DFT results

When 36H-SiC is calculated with r2SCAN, the formation energy is -0.30 eV/atom. In experiments on SiC (cubic, beta, F-43m), the formation enthalpy is -65.3 kJ/mol (298.15 K).

We ran r2SCAN on Zn4Pd5La2 (space group Fmmm, no. 69) and found that its field gradient Vzz (La) is -6.94 ×10²¹ V/m², its field gradient's asymmetry (La) is 0.90, its quadrupole coupling size (La) is 34.6 MHz, its highest NQR line (La) is 6.76 MHz, its field gradient Vzz (Zn) is -7.08 ×10²¹ V/m² and its field gradient's asymmetry (Zn) is 0.18.

We ran r²SCAN+D3(BJ) on Rb2VF4 (space group I4/mmm) (+1% biaxial strain in the (001) plane, other dimensions held) and found that its computed band gap is 1.89 eV.

We ran r²SCAN+rVV10 on SbSe2 (space group C2/m, no. 12) and found that its rms displacement along one axis at 0 K (Sb) is 0.045 Å and its rms displacement along one axis at 0 K (Se) is 0.047 Å.

When ordered BaZn0.5Cd0.5 (space group Fm-3m, no. 225) is calculated with r2SCAN, the volume is 36.1 Å³/atom.

We ran PBEsol on HgZn2MgSe4 (space group I-4, no. 82) and found that its volume is 24.8 Å³/atom.

We ran r2SCAN on Sc3MoN4 (space group P2/c) and found that its volume is 10.9 Å³/atom.

When Y3Cr5O12 (space group Ia-3d) is calculated with r2SCAN, the magnetic moment is 0.75 μB/atom.